Within PBEsol, WTaGe2Si2 (Amm2) is found to have a cell volume V of 175.3 Å³ and a number of atoms in the cell of 12.
Within PBEsol, Cu2SbY (No. 194) is found to have a cell volume V of 145.4 Å³ and a number of formula units Z of 2.
Co7Cu3 (Amm2) was studied in PET-OMat-S (machine-learned potential), where its unit-cell volume (20 atoms) equals 222.3 Å³.
AsCuMgPSc (No. 156) was studied in r2SCAN, where its unit cell volume equals 90.40 Å³ and its number of formula units Z equals 1.
Ga5Mn3V3 (No. 194) was studied in PBE, where its unit cell volume equals 316.4 Å³ and its number of atoms in the cell equals 22.
Within PBEsol, CdAlSbSe (R3m) is found to have a volume of the unit cell (hexagonal axes) of 343.5 Å³ and a number of atoms in the cell of 12.
Within r2SCAN, AlAuYb (No. 62) is found to have a cell volume (12 atoms) of 247.4 Å³.
CHfO4 (No. 141) was studied in PBE, where its unit cell volume (Z = 4) equals 227.8 Å³ and its volume per atom equals 9.490 Å³.
Within r2SCAN, Co4MoRhRuTa (No. 38) is found to have a cell volume V (16 atoms) of 198.3 Å³ and a volume per atom of 12.40 Å³.
Within PET-OMAD-S (machine-learned potential), Ag3AuMg2Y2 (No. 107) is found to have a unit cell volume (Z = 2) of 324.8 Å³.
Within PET-OMat-S (machine-learned potential), AlCoRuZr (No. 44) is found to have a unit cell volume (Z = 2) of 118.0 Å³ and a volume per atom of 14.74 Å³.
LuTcB4 (Pmma) was studied in r2SCAN, where its unit cell volume equals 116.2 Å³ and its number of atoms in the cell equals 12.
WSSe (Cm) was studied in PBE+D3(BJ), where its unit cell volume equals 224.0 Å³, its number of formula units Z equals 4 and its volume per atom equals 18.67 Å³.
Within SevenNet-0 (machine-learned potential), Co3Mn (No. 194) (remark: doubtful: it relaxed to a cell whose proportions differ from the given one's by over 8%) is found to have a unit cell volume (Z = 2) of 83.98 Å³ and a volume per atom of 10.50 Å³.
Within MACE-MPA-0 (machine-learned potential), NiPd3Si8 (No. 47) is found to have a cell volume of 188.3 Å³, a number of atoms in the cell of 12 and a volume per atom of 15.69 Å³.
Within PBEsol, NiAl2B2 (P4/mbm) is found to have a cell volume V (Z = 2) of 96.38 Å³.